lead metasilicate (PbSiO3) (Pm-3m), (001) biaxial strain, ε = -4.5%
functional: PET-OMat-S (machine-learned potential)
strain energy Es: 36.54 meV/atom
average in-plane normal stress (+ tensile, − compressive): -13.09 GPa

antifluorite lithium oxide, uniaxially strained by +1% along [001], zero transverse strain
functional: PET-MAD-S 1.6 (machine-learned potential)
strain energy Es: 0.614 meV/atom
axial stress under uniaxial loading (tensile positive): 2.396 GPa

Fe3Ni7 (C2/m), (001) biaxial strain, ε = +1.5%
functional: PET-OMat-S (machine-learned potential)
strain energy Es: 4.696 meV/atom
average in-plane normal stress (+ tensile, − compressive): 4.442 GPa

ordered Hf0.75Zr0.25S2 (R-3m), +3.6% [1-100] uniaxial strain
functional: SevenNet-l3i5+D3(BJ) (machine-learned potential)
strain energy Es: 9.953 meV/atom
axial stress under uniaxial loading (tensile positive): 4.009 GPa

ordered In0.5Ga0.25Al0.25Sb0.5As0.5 (Cm), +0.8% [001] uniaxial strain
functional: DFT (PBEsol)
strain energy Es: 0.396 meV/atom
axial stress under uniaxial loading (tensile positive): 0.580 GPa

La3CuGe3 (Imm2), (001) biaxial strain, ε = -1%
functional: MACE-MPA-0 (machine-learned potential)
strain energy Es: 1.857 meV/atom
average in-plane normal stress (+ tensile, − compressive): -1.209 GPa

ilmenite CdSnO3 (R-3), +2.4% biaxial strain in the (10-10) plane, other dimensions held
functional: DFT (r2SCAN)
strain energy Es: 14.41 meV/atom
average in-plane normal stress (+ tensile, − compressive): 7.002 GPa

ordered AlAs0.5Sb0.5 (P3m1), (10-10) biaxial strain, ε = -3.6%
functional: PET-MAD-S 1.6 (machine-learned potential)
strain energy Es: 26.72 meV/atom
average in-plane normal stress (+ tensile, − compressive): -4.716 GPa